NbZr2Hf2N5 in I4mm was studied in r2SCAN+D3(BJ), where its DOS within ~0.4 eV of E_F equals 0.293 states/eV per atom.